First-principles data

- Y₅Os₄Si₁₄ (P2₁/c): r²SCAN E_form -0.67 eV per atom
- LiBaNpN₃ (Cmcm): r²SCAN E_form -1.19 eV per atom
- CoAuSn (I4/mmm): PBEsol E_form 0.00 eV per atom
- Y₆RuCl₁₀ (P1̄): r2SCAN+rVV10 E_form -2.20 eV per atom
- V₂PdCu (P4/mmm): r2SCAN+SOC E_form -0.05 eV per atom
- Ta₄CrFe₃ (I4/mmm): r²SCAN (remark: doubtful: it includes the strain energy of another functional's geometry) E_form 0.00 eV per atom
- Ti2WAl2Ga (C2/m): PBEsol E_form -0.25 eV per atom
- SrCaAl2O5 (Cm): MACE-MPA-0 (machine-learned potential) E_form -3.11 eV per atom
- Pt2VS6 (C2/m): HSE06 (remark: doubtful: it includes the strain energy of another functional's geometry) E_form -0.57 eV per atom
- Hf₁₁Sn₂N₁₀ (P6̄m2): r²SCAN E_form -1.66 eV per atom
- Th₂ScAl₃ (P6₃/mmc): r²SCAN E_form -0.43 eV per atom
- BaMgZn2Al2 (P-3m1): r²SCAN E_form -0.21 eV per atom
- AcSbS₃ (P2₁/c): r2SCAN+rVV10 E_form -1.47 eV per atom
- NaInW₂O₈ (P2/c): r²SCAN E_form -2.26 eV per atom
- V₃W₂B₄C₃ (P6̄m2): r²SCAN E_form -0.51 eV per atom
- Ca2PdGa12 (P4/mmm): r²SCAN E_form -0.38 eV per atom